Simulation summary

Task: estimate the DFT-r2SCAN result for Sn₃AgZr₅ [P6₃/mcm].
Answer: pressure derivative of the highest mode frequency 3.3 cm-1/GPa, Grueneisen coefficient of the highest-lying vibrational mode 1.59, minimum mode Grüneisen parameter γ_min (ω ≥ 50 cm-1) 0.3 and bulk modulus 115 GPa

Task: estimate the HISS result for WAl5 [R32] (remark: without LO-TO splitting).
Answer: highest-frequency Γ mode without LO–TO splitting 420 cm^-1

Task: estimate the r²SCAN+rVV10 result for P4/mmm FePt(101) on C2/c ZnSiO3(100) (remark: this method failed a lab check: work of separation).
Answer: ideal work of separation (W_sep) 1.69 J m⁻²

Q: What does vdW-DF give for the (010) facet of AlIn₂ [Fddd] (film 4.8 angstroms in thickness)?
A: The density of states within about 0.2 eV of the Fermi energy is 0.580 states/eV per atom.

Q: What does r²SCAN with HSE06 band edges give for the W₃Pd/a-SiO₂ interface (remark: a learned potential made the glass; doubtful)?
A: The p-type Schottky barrier height is 4.98 eV.

Q: What does DFT-r2SCAN give for Hg₄CdZnS₂Se₄ [Cm] (+3% biaxial strain parallel to (100))?
A: The longest S bond length in the first coordination shell is 2.623 Å and the εzz (z normal to the (100) plane) is -3.208 %.

Task: estimate the r²SCAN+rVV10 result for monoclinic V₂O₅(001) with a cubic HoTe(100) overlayer (remark: this method failed a lab check: work of separation).
Answer: ideal work of separation (W_sep) 3.09 J m⁻²

Task: estimate the DFT-r2SCAN result for CuTi₆C₄ [Cmcm].
Answer: unscreened Drude plasma frequency ħω_p 2.51 eV, lowest of the three principal unscreened plasma energies 1.68 eV, lowest plasmon energy ħω_pl 13.26 eV, solar absorptance αs (opaque) 48 %, visible transmittance T_vis at a film thickness of 10 nm 29 % and spectral width of the hyperbolic regime 0.00 eV

Q: What does HSE06+SOC give for holes in NaBS2O8 [P2/c] (remark: The holes are so heavy that they may hop rather than move in bands, which the calculation assumes)?
A: The peak thermoelectric power factor per relaxation time at 300 K is 4.9 ×10¹⁰ W/(m K² s), the peak thermoelectric power factor per relaxation time at 600 K is 7.0 ×10¹⁰ W/(m K² s) and the peak thermoelectric power factor per relaxation time at 900 K is 7.8 ×10¹⁰ W/(m K² s).

Q: What does DFT-r2SCAN give for Bi₂Cs₃Cl₉ [P321] (remark: doubtful: it includes the strain energy of another functional's geometry)?
A: The formation energy from the elements is -1.72 eV atom⁻¹.

Q: What does DFT-r2SCAN give for Ba2PdAu4Ge3 [P-4m2]?
A: The magnitude of e²qQ/h at the Pd site is 69.0 MHz and the highest Pd NQR frequency is 20.7 MHz.

Q: What does r²SCAN+rVV10 give for NpNa₂I₈ [C2/m]?
A: The net magnetization is 0.058 T and the DOS spin polarization at EF is 78 %.

Task: estimate the r²SCAN+rVV10 result for Sn₂MnSbS₅ [Cmc2₁].
Answer: Mn 3d orbital occupancy per atom 5.3, centre of gravity of the occupied Mn 3d states with respect to the Fermi energy -3.08 eV, Sn 5s orbital occupancy per atom 1.8, centre of gravity of the occupied Sn 5s states with respect to the Fermi energy -5.61 eV, Sn 5p orbital occupancy per atom 1.8 and Sb 5s orbital occupancy per atom 1.9

Q: What does HSE06+SOC give for p-type transport in InOF [Fddd]?
A: The thermoelectric power (TEP) at 600 K with doping of 1e+18 per cubic centimetre is 670 μV/K, the thermoelectric power (TEP) at 600 K with doping of 1e+19 per cubic centimetre is 473 μV/K, the thermoelectric power (TEP) at 600 K with doping of 1e+20 per cubic centimetre is 289 μV/K and the thermoelectric power (TEP) at 600 K with doping of 1e+21 per cubic centimetre is 162 μV/K.

Task: estimate the r²SCAN+SOC result for conduction electrons in In₂TeS₂ [I4₁md].
Answer: thermoelectric power (TEP) at 300 K with doping of 1e+18 per cubic centimetre -320 μV/K, thermoelectric power (TEP) at 300 K with doping of 1e+19 per cubic centimetre -140 μV/K and thermoelectric power (TEP) at 300 K with doping of 1e+20 per cubic centimetre -38 μV/K

Q: What does DFT-r2SCAN give for Al₂MoNbTi₄ [Amm2]?
A: The formation energy from the elements is -0.32 eV atom⁻¹.

Q: What does PBEsol+DMFT give for AlGaNi₂ [P4/mmm]?
A: The largest screened d-shell local moment in the paramagnetic phase is 0.039 μ_B, the max. d-shell μ_inst is 0.942 μ_B and the mass enhancement factor is 1.176.

Task: estimate the r²SCAN+rVV10 result for Cr₃Mn₂KTe₈ [C2/m].
Answer: Mn 3d contribution to N(EF) in states per eV per Mn atom 0.22, Cr 3d contribution to N(EF) in states per eV per Cr atom 0.23, Te 5s contribution to N(EF) in states per eV per Te atom 0.013 and Te 5p contribution to N(EF) in states per eV per Te atom 0.47

Q: What does DFT-r2SCAN give for CaCu₂GeSe₄ [I4̄2m]?
A: The computed Eg^dir is 1.029 eV.

Task: estimate the rev-vdW-DF2 result for TeI₄ [I4₁/amd] (under uniaxial strain of +2.25% in the [001] direction, other dimensions fixed).
Answer: harmonic mean of the directional hole effective masses 1.455 m_e, energy difference ΔE with respect to the unstrained lattice 1.105 meV/atom and uniaxial normal stress (compression negative) 0.406 GPa

Q: What does r²SCAN+U give for NbVMoO6 [C2/c]?
A: The magnetic moment at the Nb site is 0.08 μ_B, the magnetic moment at the V site is 1.47 μ_B and the magnetic moment at the Mo site is 1.23 μ_B.

Task: estimate the DFT-r2SCAN result for NbTi₄N₅ [C2/m].
Answer: computed band gap 0.00 eV

Task: estimate the AMSET without the carriers' screening of phonons (r²SCAN's bands fitted to HSE06's, with spin-orbit coupling) result for Th3As4 [I-43d] (temperature: 600, bands: hse06, carriers: holes, doping: 19).
Answer: thermoelectric power from AMSET for 10¹⁹ holes/cm³ at 600 K 427 μV/K

Q: What does r²SCAN+rVV10 give for Sr₂Se₃ [C2/c]?
A: The Se 4p orbital occupancy per atom is 5.0 and the centre of gravity of the occupied Se 4p states with respect to the top of the valence band is -1.81 eV.